Computed values

IrScO4 (001) [P2_1/c], 3.5 Å film
functional: WC
calculated band gap: 0.4 eV

Mg(0001)/TiSi2(010) [Cmcm]
functional: r²SCAN+rVV10
shortest nearest-neighbor distance across the interface: 2.64 Å
junction contact potential: -1.39 eV

AlPtCaSr [R3m]
functional: r²SCAN+rVV10
platinum 5d occupation number per atom: 9.3
centroid of the occupied Pt 5d PDOS (EF = 0): -3.61 eV
aluminum 3p occupation number per atom: 2.6
centroid of the occupied Al 3p PDOS (EF = 0): -2.61 eV

FeVF6 [R-3]
functional: PBEsol
unit-cell edge length a: 5.346 Å
c-axis length: 13.30 Å
ρ_calc: 3.342 g/cm³
mean nearest-neighbor separation: 1.883 Å
d_min(F–first shell): 1.870 Å
d_max from F to its first coordination shell: 1.970 Å

6R-PbI2 [R-3m], holes
functional: r²SCAN with spin–orbit coupling
Seebeck coefficient at 600 K and a carrier concentration of 1e+18 cm⁻³: 648 uV/K
Seebeck coefficient at 600 K and a carrier concentration of 1e+19 cm⁻³: 453 uV/K
Seebeck coefficient at 600 K and a carrier concentration of 1e+20 cm⁻³: 282 uV/K
Seebeck coefficient at 600 K and a carrier concentration of 1e+21 cm⁻³: 164 uV/K

HfMg14Ca [P-6m2]
functional: r2SCAN
worst-axis resistivity scaling figure of merit ρ0 × λ: 21.3 ×10⁻¹⁶ Ω m²

Ca2BiGaO6 [P21/c], interstitial H, in equilibrium with the phases into which the crystal would decompose
functional: r²SCAN with HSE06 band edges
remark: further charges may be stable
formation energy for EF in the middle of the band gap: 0.32 eV

Mo0.75W0.25Te2 on HfSe2
functional: r²SCAN+rVV10 with HSE06 band edges
remark: this method failed a lab check: barrier for holes
barrier height for holes going from HfSe2 to Mo0.75W0.25Te2: -0.797 eV